Computed values

In the lab, LaNi3Cu2 (Haucke compound, P6/mmm) shows a Debye temperature of 349.3 K (polycrystal, calorimetric, low-temperature calorimetry). DFT-r2SCAN predicts that LaNi3Cu2 in Cmmm (remark: metallic, and in good metals electrons carry most of the heat) has a κel at room temperature from the Wiedemann–Franz relation of 40 W/(m·K), a Pugh's ratio B/G of 2.38, a speed of longitudinal sound waves of 4.92 km/s, a shear wave velocity of 2.55 km/s, an average sound velocity of 2.86 km/s, a Debye temperature θD of 349 K and a theoretical minimum κL of 0.94 W/(m·K).